First-principles data

Formula  Symmetry  Method  Result
C15 V2Zr  No. 227  DFT-r2SCAN  unit cell volume (24 atoms) 408.5 Å³
AlW2  No. 139  DFT (LDA)  unit cell volume (Z = 2) 90.40 Å³